Simulation summary

r2SCAN+rVV10 run on C₈H₁₂Cu₂O₈P₂ in P2₁/c, no. 14 finished: G-modulus = 15.0 GPa, tensile modulus = 38.9 GPa, Poisson ratio = 0.30, calculated density = 2.41 g/cm^3, bulk modulus under hydrostatic loading = 30.3 GPa, universal anisotropy = 2.4
r2SCAN meta-GGA run on AlRh₂Ca₂ in C2/c, no. 15 finished: elastic tensor component C44 = 32.9 GPa, elastic tensor component C55 = 36.9 GPa, elastic tensor component C66 = 36.9 GPa, elastic tensor component C15 = -16.9 GPa, elastic tensor component C25 = 0.4 GPa, elastic tensor component C35 = -2.4 GPa